Q: What does GGA-PBEsol give for Hg2ZnSeTe2 [Imm2]?
A: The volume of the unit cell is 362.2 Å³ and the number of formula units Z is 2.

Q: What does r²SCAN give for orthorhombic lithium magnesium nitride?
A: The volume of the conventional unit cell is 123.5 Å³ and the number of formula units Z is 4.

Task: estimate the GGA-PBE result for Be$_{3}$AlPBi$_{2}$ [P$\bar{6}$m2, No. 187].
Answer: volume of the unit cell 140.8 Å³, number of formula units Z 1 and volume per atom 20.11 Å³

Task: estimate the r²SCAN+rVV10 result for Si4BiAs3 [P-3m1].
Answer: unit cell volume 395.8 Å³ and number of atoms in the cell 16

Task: estimate the GGA-PBEsol result for intermetallic Mn$_{4}$CoNi$_{3}$ [Fmm2, No. 42] (remark: not the ground state; doubtful).
Answer: unit-cell volume (Z = 4) 325.9 Å³

Task: estimate the r²SCAN result for VPd2Pt6 [C2/m].
Answer: unit cell volume 269.5 Å³ and number of formula units Z 2

Task: estimate the revPBE result for copper scandium aluminum oxide (Cu$_{2}$ScAlO$_{4}$) [P$\bar{3}$m1, No. 164].
Answer: volume of the conventional unit cell (8 atoms) 95.17 Å³ and volume per atom 11.90 Å³

Task: estimate the r²SCAN result for iron trialuminide (FeAl$_{3}$) [P4$_{2}$/mnm, No. 136].
Answer: unit cell volume (Z = 4) 243.8 Å³ and volume per atom 15.24 Å³

Task: estimate the MS1 result for intermetallic HfTiMoZn [F$\bar{4}$3m, No. 216].
Answer: unit-cell volume 267.4 Å³, number of formula units Z 4 and volume per atom 16.71 Å³

Task: estimate the SG4 result for niobium gallium oxide (NbGaO$_{2}$) [R$\bar{3}$m, No. 166].
Answer: unit-cell volume (hexagonal axes, Z = 3) 148.1 Å³ and volume per atom 12.34 Å³

Q: What does SevenNet-l3i5 (machine-learned potential) give for fluorite-type ScH2 [Fm-3m]?
A: The cell volume V is 109.1 Å³, the number of formula units Z is 4 and the volume per atom is 9.091 Å³.

Q: What does TM give for In$_{6}$Sb$_{3}$Te$_{2}$Se [C2/m, No. 12]?
A: The volume of the conventional unit cell is 652.6 Å³ and the number of atoms in the cell is 24.

Q: What does HSE give for In2V2O7 [Cm]?
A: The volume of the unit cell is 291.7 Å³, the number of atoms in the cell is 22 and the volume per atom is 13.26 Å³.

Q: What does r²SCAN give for lithium magnesium tungsten oxide (Li$_{2}$MgW$_{2}$O$_{8}$) [P$\bar{1}$, No. 2]?
A: The cell volume V (13 atoms) is 135.5 Å³.

Task: estimate the r²SCAN+rVV10 result for zinc-blende CdSe [F-43m].
Answer: unit cell volume (8 atoms) 227.1 Å³

Q: What does GFN1-xTB (tight binding) give for aluminum indium phosphide (Al$_{3}$InP$_{4}$) [Cm, No. 8]?
A: The unit-cell volume is 363.5 Å³, the number of formula units Z is 2 and the volume per atom is 22.72 Å³.

Q: What does r²SCAN give for α-ZnP2O6 [C2/c]?
A: The unit cell volume is 409.0 Å³ and the number of formula units Z is 4.

Q: What does PET-OMat-S (machine-learned potential) give for titanium ruthenium germanide (Ti$_{2}$RuGe$_{2}$) [P4/mbm, No. 127]?
A: The unit-cell volume is 156.5 Å³ and the number of formula units Z is 2.

Q: What does r²SCAN+rVV10 give for PbSn$_{3}$Nb$_{4}$O$_{12}$F$_{4}$ [P1, No. 1]?
A: The unit cell volume (Z = 1) is 332.9 Å³ and the volume per atom is 13.87 Å³.

Task: estimate the GGA-PBEsol result for AuZn3 [Pm-3m].
Answer: cell volume V (4 atoms) 58.51 Å³ and volume per atom 14.63 Å³

Q: What does HSE give for tin germanide (SnGe) [P$\bar{3}$m1, No. 164]?
A: The conventional cell volume is 116.1 Å³ and the number of formula units Z is 2.

Q: What does HSE give for molybdenum palladium telluride (MoPdTe$_{4}$) [P2$_{1}$/c, No. 14]?
A: The cell volume is 285.4 Å³ and the number of formula units Z is 2.

Task: estimate the r²SCAN+rVV10 result for intermetallic Mo$_{3}$Rh$_{4}$Ni [Cmm2, No. 35].
Answer: cell volume (16 atoms) 223.5 Å³

Q: What does r²SCAN give for intermetallic CaPdPb [P$\bar{6}$2m, No. 189]?
A: The volume of the conventional unit cell (Z = 3) is 209.0 Å³.

Q: What does r²SCAN give for lithium strontium silicide (Li$_{5}$SrSi$_{2}$) [R$\bar{3}$m, No. 166]?
A: The cell volume (hexagonal axes, 24 atoms) is 436.8 Å³.

Task: estimate the HSE result for K$_{3}$SeO$_{4}$F [I4/mcm, No. 140].
Answer: unit-cell volume (Z = 4) 629.6 Å³ and volume per atom 17.49 Å³

Q: What does r²SCAN+rVV10 give for intermetallic PdAl$_{2}$ [Fm$\bar{3}$m, No. 225]?
A: The volume of the unit cell (Z = 4) is 204.0 Å³.

Q: What does WC give for RbCsMgBrCl3 [I4mm]?
A: The unit-cell volume (Z = 2) is 432.1 Å³.

Q: What does r²SCAN give for Np6PuN12 [R-3]?
A: The unit cell volume (hexagonal axes) is 782.6 Å³ and the number of atoms in the cell is 57.

Q: What does LDA give for ordered NbAs$_{0.25}$P$_{0.75}$ [Cm, No. 8]?
A: The volume of the unit cell is 251.0 Å³ and the number of atoms in the cell is 16.

Q: What does GGA-PBEsol give for InBSb$_{2}$ [R3m, No. 160]?
A: The volume of the unit cell (hexagonal axes) is 306.8 Å³ and the number of atoms in the cell is 12.

Task: estimate the PBE+D3 result for lead metasilicate (PbSiO$_{3}$) [P2/c, No. 13].
Answer: unit cell volume 901.2 Å³, number of formula units Z 12 and volume per atom 15.02 Å³